DFT results

1. Y12Ni6In (Im-3): r2SCAN G 29.5 GPa, tensile modulus 76.1 GPa, Poisson ratio (ν) 0.29, ρ_calc 5.53 g/cc, K 59.8 GPa, universal anisotropy index A^U 0.05
2. ordered Y3AsTe1.5Se0.5 (No. 12): r2SCAN+rVV10 Re(ε) at 633 nm 1.9, imaginary part of the dielectric function at 633 nm 4.0
3. Hg2KF5 (No. 71): PBEsol (remark: doubtful) hole effective mass (harmonic mean over directions) 4.673 m0
4. CrAlY2O6 (No. 14): r2SCAN+U net magnetization 0.0 μB per atom
5. HgK6Se4 (No. 186): r2SCAN+rVV10 and r2SCAN (remark: signs depend on the cell's orientation) piezoelectric stress coefficient e15 0.05 C/m², piezoelectric stress coefficient e31 0.17 C/m², piezoelectric stress coefficient e33 -0.44 C/m²
6. AuRb6I2Br3 (No. 12): r2SCAN+rVV10 Bader partial charge averaged over Rb sites 0.82 e, Bader partial charge averaged over Au sites -0.80 e, Bader partial charge averaged over I sites -0.81 e, Bader partial charge averaged over Br sites -0.84 e
7. LaY3Se6 (P21/m): r2SCAN+rVV10 rms displacement u_rms of La along [100] at T = 298 K 0.089 Å, b-axis RMS displacement of La at 298 K 0.080 Å, √⟨u_c²⟩ of La at 298 K 0.091 Å, rms displacement u_rms of Y along [100] at T = 298 K 0.096 Å, b-axis RMS displacement of Y at 298 K 0.089 Å, √⟨u_c²⟩ of Y at 298 K 0.091 Å
8. CuKCsBr4 (No. 11): r2SCAN+U+rVV10 net magnetization 0.0 μB per atom
9. Ga2ZnAu4Ca (No. 166): r2SCAN L* (CIELAB colour) 86, CIELAB a* (+ red, − green) 5, b* 3, CIELAB chroma C* 6
10. ordered BaIn0.5Ga1.5Ge2 (No. 115): r2SCAN number of 5p electrons per barium atom in filled states 5.9, centre of gravity of the occupied Ba 5p states with respect to the Fermi energy -14.24 eV, number of 5s electrons per indium atom in filled states 1.2, centre of gravity of the occupied In 5s states with respect to the Fermi energy -5.76 eV, number of 5p electrons per indium atom in filled states 2.0, centre of gravity of the occupied In 5p states with respect to the Fermi energy -4.37 eV
11. Mn2YGe2 (No. 139), neutral antisite Y on the Mn sublattice, periodic cell with 25 atoms: r2SCAN average outward displacement of the defect's nearest neighbors 0.184 Å, maximum displacement of a host atom from its unrelaxed position 0.188 Å
12. PbMnF6 (R-3m): RS-DDH calculated electronic band gap 5.4 eV